r²SCAN run on IrAu4Zn5 [No. 38] finished: magnetic moment = 0.00 μB/formula unit
r2SCAN+U run on Y2VO5 [No. 15] (remark: the magnetic order is undecided) finished: magnetic moment = 1.00 μB/formula unit
r²SCAN run on Pd2PtB [No. 62] finished: magnetic moment = 0.00 μB/formula unit
r2SCAN+U run on MgSn(BO3)2 [No. 148] finished: magnetic moment = 0.00 μB/formula unit
r²SCAN run on Zr2TiGeO8 [No. 82] finished: magnetic moment = 0.00 μB/formula unit
r²SCAN run on Th3Co3Sb4 [No. 220] finished: magnetic moment = 3.0 μB/formula unit
r²SCAN run on Mn5Si [No. 12] finished: magnetic moment = 0.54 μB/formula unit
GGA-PBE run on NiCr2O4 [Fd-3m] finished: magnetic moment = 4.00 μB/formula unit
r²SCAN run on Y3Ir2Pd [P4/mmm] finished: magnetic moment = 0.00 μB/formula unit
AM05 run on ScMnNi4 [No. 216] finished: magnetic moment = 5.33 μB/formula unit
r2SCAN+U run on Na14Fe2O9 [No. 2] finished: magnetic moment = 8.0 μB/formula unit
r2SCAN+rVV10 run on Ga2VO4(AsO4) [No. 154] finished: magnetic moment = 0.00 μB/formula unit
TM run on TaMn4Au [No. 216] (remark: another spin order may be lower) finished: magnetic moment = 2.12 μB/formula unit
r²SCAN run on Na5CoO4F2 [No. 2] finished: magnetic moment = 0.00 μB/formula unit
r²SCAN run on LiIrF6 [No. 166] (remark: another spin order may be lower) finished: magnetic moment = 2.0 μB/formula unit
r²SCAN run on CaY2Ni2Si4 [No. 141] finished: magnetic moment = 0.00 μB/formula unit